1. MoMn2Ni9 [P4/mmm]: DFT-r2SCAN E_above_hull 21 meV per atom, E_coh per atom 4.63 eV/atom, DOS(EF) 0.53 per eV per atom, unenhanced Sommerfeld coefficient γ 15.0 mJ/(mol K²), ρ_calc 8.95 g cm⁻³
2. Ta5Nb4Rh2 [C2/m]: DFT-r2SCAN E_above_hull 46 meV per atom, E_coh per atom 7.17 eV/atom, DOS(EF) 0.56 per eV per atom, unenhanced Sommerfeld coefficient γ 14.4 mJ/(mol K²), ρ_calc 13.02 g cm⁻³, formation enthalpy with spin-orbit coupling -0.225 eV/atom
3. MnNi4 [Immm]: DFT-r2SCAN E_above_hull 74 meV per atom, E_coh per atom 4.46 eV/atom, DOS(EF) 0.69 per eV per atom, unenhanced Sommerfeld coefficient γ 8.15 mJ/(mol K²), ρ_calc 8.62 g cm⁻³
4. Mg2HfRh4Sn [P4/mmm]: DFT-r2SCAN E_above_hull 0.0 meV per atom, E_coh per atom 5.16 eV/atom, DOS(EF) 0.26 per eV per atom, unenhanced Sommerfeld coefficient γ 4.96 mJ/(mol K²), ρ_calc 10.04 g cm⁻³, formation enthalpy with spin-orbit coupling -0.804 eV/atom
5. Ti3Nb2Pd [P4/mmm]: DFT-r2SCAN E_above_hull 50 meV per atom, E_coh per atom 5.35 eV/atom, DOS(EF) 1.03 per eV per atom, unenhanced Sommerfeld coefficient γ 14.64 mJ/(mol K²), ρ_calc 7.17 g cm⁻³
6. TiAuIn2 [P4/mmm]: DFT-r2SCAN E_above_hull 57 meV per atom, E_coh per atom 3.51 eV/atom, DOS(EF) 0.49 per eV per atom, unenhanced Sommerfeld coefficient γ 4.68 mJ/(mol K²), ρ_calc 10.22 g cm⁻³, formation enthalpy with spin-orbit coupling -0.291 eV/atom
7. CuZnSn [F-43m]: DFT-r2SCAN E_above_hull 69 meV per atom, E_coh per atom 2.88 eV/atom, DOS(EF) 0.30 per eV per atom, unenhanced Sommerfeld coefficient γ 2.10 mJ/(mol K²), ρ_calc 7.61 g cm⁻³, formation enthalpy with spin-orbit coupling -0.003 eV/atom
8. LaYRh [P21/c]: DFT-r2SCAN E_above_hull 63 meV per atom, E_coh per atom 5.08 eV/atom, DOS(EF) 0.71 per eV per atom, unenhanced Sommerfeld coefficient γ 5.04 mJ/(mol K²), ρ_calc 6.03 g cm⁻³
9. Sc4RhAg2In [R-3m]: DFT-r2SCAN E_above_hull 17 meV per atom, E_coh per atom 4.25 eV/atom, DOS(EF) 0.65 per eV per atom, unenhanced Sommerfeld coefficient γ 12.32 mJ/(mol K²), ρ_calc 6.48 g cm⁻³
10. CaCo3 [R-3m]: DFT-r2SCAN E_above_hull 121 meV per atom, E_coh per atom 3.94 eV/atom, DOS(EF) 0.53 per eV per atom, unenhanced Sommerfeld coefficient γ 5.00 mJ/(mol K²), ρ_calc 6.05 g cm⁻³
11. Sc3IrAl3Si2 [P-62m]: DFT-r2SCAN E_above_hull 0.0 meV per atom, E_coh per atom 5.30 eV/atom, DOS(EF) 0.28 per eV per atom, unenhanced Sommerfeld coefficient γ 5.85 mJ/(mol K²), ρ_calc 5.02 g cm⁻³, formation enthalpy with spin-orbit coupling -0.926 eV/atom
12. Ti5Au2Si2 [Cmce]: DFT-r2SCAN E_above_hull 87 meV per atom, E_coh per atom 4.98 eV/atom, DOS(EF) 0.78 per eV per atom, unenhanced Sommerfeld coefficient γ 16.56 mJ/(mol K²), ρ_calc 7.74 g cm⁻³, formation enthalpy with spin-orbit coupling -0.603 eV/atom
13. Pd5TlAs [P4/mmm]: DFT-r2SCAN E_above_hull 0.0 meV per atom, E_coh per atom 4.01 eV/atom, DOS(EF) 0.15 per eV per atom, unenhanced Sommerfeld coefficient γ 2.52 mJ/(mol K²), ρ_calc 11.66 g cm⁻³, formation enthalpy with spin-orbit coupling -0.376 eV/atom
14. Y2TiFeSi2 [P-4m2]: DFT-r2SCAN E_above_hull 55 meV per atom, E_coh per atom 5.14 eV/atom, DOS(EF) 0.61 per eV per atom, unenhanced Sommerfeld coefficient γ 8.64 mJ/(mol K²), ρ_calc 4.81 g cm⁻³
15. ZrGeSb [P4/nmm]: DFT-r2SCAN E_above_hull 0.0 meV per atom, E_coh per atom 4.69 eV/atom, DOS(EF) 0.32 per eV per atom, unenhanced Sommerfeld coefficient γ 2.25 mJ/(mol K²), ρ_calc 7.46 g cm⁻³, formation enthalpy with spin-orbit coupling -0.649 eV/atom
16. Au2AsP2 [C2/m]: DFT-r2SCAN E_above_hull 0.0 meV per atom, E_coh per atom 3.45 eV/atom, DOS(EF) 0.01 per eV per atom, unenhanced Sommerfeld coefficient γ 0.10 mJ/(mol K²), ρ_calc 8.78 g cm⁻³, formation enthalpy with spin-orbit coupling -0.156 eV/atom